r2SCAN meta-GGA predicts that paired Mo-on-Zr and Zr-on-Mo antisites in κ-Zr<sub>9</sub>Mo<sub>4</sub>Ni (charge: 0) has a close anti-site pair energy of 1.52 eV. r2SCAN meta-GGA predicts that paired Al-on-Zr and Zr-on-Al antisites in B82-Zr<sub>2</sub>Al (charge: 0) has a close anti-site pair energy of 1.52 eV. r2SCAN meta-GGA gives Cr and Nb on each other's sites in CrNb4S8 [P63/mmc] (charge: 0) a close anti-site pair energy of 1.80 eV. r2SCAN+U gives Co and Sb on each other's sites in CoSb2O6 [P42/mnm] (charge: 0) a close anti-site pair energy of 2.25 eV. r2SCAN meta-GGA gives paired Mg-on-Si and Si-on-Mg antisites in cubic Mg<sub>2</sub>Si (charge: 0) a close anti-site pair energy of 4.34 eV.